Computed values

Crystal & Space group & Method & Result \\
\hline
Pb2(VO)3(SeO3)5 & Pnma & PBE & unit cell volume (Z = 4) 1763 Å³ \\
CsRbGeF$_{6}$ & P312 & HSE06 & unit cell volume 204.3 Å³; number of atoms in the cell 9; volume per atom 22.70 Å³ \\
Sr2ZnBeF8 & P21 & r2SCAN & unit cell volume (24 atoms) 328.6 Å³; volume per atom 13.69 Å³ \\
HfPd2Ag & P4/mmm & PET-OMat-S (machine-learned potential) & unit cell volume 68.83 Å³; number of formula units Z 1 \\